{"compound": "Be8Sn7CAs12P4", "space_group": "P1", "method": "r2SCANh", "formation energy [eV per atom]": -0.15}
{"compound": "CdZn₄Te₄Se", "space_group": "Imm2, No. 44", "system": "F at the Se position", "method": "r2SCAN+rVV10 with HSE06 band edges", "transition level above valence band (+1/-1) [eV]": 1.13, "transition level below conduction band (+1/-1) [eV]": 0.90}